We ran r²SCAN+SOC on YTiCo11 (Imm2) and found that its spin-only saturation magnetization μ₀M_s is 1.26 T. As measured, YTiCo11 (I4/mmm) has a saturation magnetisation of 0.93 T (298 K, spontaneous magnetic polarisation Js).

We ran DFT-r2SCAN on La<sub>3</sub>In<sub>3</sub>Ga (C2/m) and found that its number of 5d electrons per lanthanum atom in filled states is 2.1, its La 5d-band center vs. E<sub>F</sub> (occupied states) is -1.45 eV, its number of 4f electrons per lanthanum atom in filled states is 0.1, its La 4f-band center vs. E<sub>F</sub> (occupied states) is -1.02 eV, its number of 5s electrons per indium atom in filled states is 1.1 and its In 5s-band center vs. E<sub>F</sub> (occupied states) is -5.32 eV.

We ran DFT-r2SCAN on CsAgPbF6 (P312) and found that its mean atoms-in-molecules (AIM) charge on Cs is 0.96 e, its mean atoms-in-molecules (AIM) charge on Ag is 0.80 e, its mean atoms-in-molecules (AIM) charge on Pb is 2.48 e and its mean atoms-in-molecules (AIM) charge on F is -0.71 e.

When RbPdF<sub>5</sub> (Imma) is calculated with DFT-r2SCAN, the calculated minimum vertical gap between the valence and conduction bands is 0.46 eV.

We ran DFT-HSE06 on a neutral Al-on-Ru antisite in RuPtAl2 (P4/mmm) (32-atom cell) and found that its density of states N(E) averaged over approximately E<sub>F</sub> ± 0.4 eV is 0.146 states/eV per atom.

We ran r²SCAN+rVV10 on AcSbS (P4/nmm) and found that its Sb-site V<sub>zz</sub> is -45.1 ×10²¹ V/m², its quadrupole asymmetry parameter for antimony is 0.00, its absolute value of eQV_zz/h at the antimony nucleus is 592 MHz, its frequency of the uppermost Sb NQR line is 178 MHz, its S-site V<sub>zz</sub> is -2.36 ×10²¹ V/m² and its quadrupole asymmetry parameter for sulfur is 0.00.

We ran DFT-r2SCAN on Ba<sub>3</sub>Rh(CN)<sub>3</sub> (P6<sub>3</sub>/m) (at 300 kelvin) and found that its median speed of heat-carrying phonons is 1.8 km/s.

When a P-43m Cu<sub>3</sub>TaSe<sub>4</sub>(110)/I-42m Cu<sub>2</sub>CdSnTe<sub>4</sub>(101) heterostructure is calculated with r²SCAN+rVV10 with HSE06 band edges, the conduction band discontinuity ΔE<sub>c</sub> (positive if higher in Cu<sub>3</sub>TaSe<sub>4</sub>) is 1.32 eV.

We ran HSE06+SOC on holes in Cu<sub>2</sub>MgSe<sub>2</sub> (R-3m) and found that its Seebeck coefficient (1e+18 cm⁻³ doping, 300 K) is 485 uV/K, its Seebeck coefficient (1e+19 cm⁻³ doping, 300 K) is 306 uV/K, its Seebeck coefficient (1e+20 cm⁻³ doping, 300 K) is 188 uV/K and its Seebeck coefficient (1e+21 cm⁻³ doping, 300 K) is 70 uV/K.

When BaV<sub>3</sub>Au (C2/m) is calculated with DFT-r2SCAN, the volumetric mass density is 7.41 g cm⁻³, the signed distance to the hull of all other phases (positive above) is 86 meV atom⁻¹, the E<sub>coh</sub> is 4.12 eV/atom and the DOS at the Fermi level is 0.90 per eV per atom.

We ran r²SCAN+rVV10 with HSE06 band edges on a F-43m GaP(110)/Cmc2<sub>1</sub> Ge<sub>2</sub>ON<sub>2</sub>(110) heterostructure and found that its valence band discontinuity ΔE<sub>v</sub> (positive if higher in GaP) is 2.17 eV and its conduction band discontinuity ΔE<sub>c</sub> (positive if higher in GaP) is -0.0754 eV.

When Lu2GeO5 (C2/c) (at 300 K) is calculated with DFT-r2SCAN, the lattice thermal conductivity κ<sub>L</sub> is 2.5 W/mK, the monoisotopic lattice thermal conductivity is 2.6 W/mK, the lattice thermal conductivity at a grain size of 100 nm is 2.0 W/mK, the thermal diffusivity of the lattice is 1.1 mm²/s, the isochoric heat capacity per unit volume is 2.36 MJ/(m³ K) and the heat-capacity-weighted phonon–phonon linewidth in per cent of frequency is 2.3.

We ran r²SCAN+rVV10 on NaLiTl<sub>2</sub>I<sub>4</sub> (P2/m) and found that its electron effective mass along a direction 7° from [101] is 0.27 m_e, its electron effective mass along the b axis is 0.59 m_e and its electron effective mass along a direction 11° from [10−1] is 0.64 m_e.

We ran r²SCAN+rVV10 with HSE06 band edges on a P2<sub>1</sub>2<sub>1</sub>2<sub>1</sub> BaSiO<sub>3</sub>(001)/P-42<sub>1</sub>m BaTe<sub>3</sub>(101) heterostructure, lattice match 2 and found that its valence band discontinuity ΔE<sub>v</sub> (positive if higher in BaSiO<sub>3</sub>) is -2.32 eV and its conduction band discontinuity ΔE<sub>c</sub> (positive if higher in BaSiO<sub>3</sub>) is 2.76 eV.

We ran r²SCAN+rVV10 with HSE06 band edges on a Cmc2<sub>1</sub> Rb<sub>2</sub>Se<sub>3</sub>(010)/Fd-3m Si(110) heterostructure, lattice match 3 and found that its valence band discontinuity ΔE<sub>v</sub> (positive if higher in Rb<sub>2</sub>Se<sub>3</sub>) is -1.07 eV and its conduction band discontinuity ΔE<sub>c</sub> (positive if higher in Rb<sub>2</sub>Se<sub>3</sub>) is -0.638 eV.

We ran DFT-r2SCAN on NiIrZn<sub>2</sub> (Fm-3m) (remark: metallic, and in good metals electrons carry most of the heat) and found that its bulk/shear modulus ratio is 2.90, its v<sub>l</sub> is 4.83 km/s, its v<sub>t</sub> is 2.35 km/s, its average sound speed v<sub>avg</sub> is 2.64 km/s, its Debye temperature θ<sub>D</sub> is 337 K and its κ<sub>ph</sub>,min is 0.97 W/mK.